r2SCAN+rVV10 with HSE06 band edges gives V(Sb) in ordered In0.5Al0.5Sb (R3m) (site 3a: 0 0 0.62) (remark: further charges may be stable) a (+1/0) level relative to the valence band maximum of 0.14 eV, a (+1/0) level's depth below the conduction band minimum of 1.02 eV, a (0/-1) level relative to the valence band maximum of 0.35 eV, a (0/-1) level's depth below the conduction band minimum of 0.81 eV, a (-1/-2) level relative to the valence band maximum of 0.97 eV and a (-1/-2) level's depth below the conduction band minimum of 0.19 eV.
r2SCAN with HSE06 band edges gives Ta vacancy in Ca4Ta2O9 (P21/c) (site 4e at 0.17 0.51 0.34) a (+3/+2) level relative to the valence band maximum of 0.72 eV, a (+3/+2) level's depth below the conduction band minimum of 4.86 eV, a (0/-1) level relative to the valence band maximum of 1.59 eV, a (0/-1) level's depth below the conduction band minimum of 3.98 eV, a (-1/-3) level relative to the valence band maximum of 2.52 eV and a (-1/-3) level's depth below the conduction band minimum of 3.06 eV.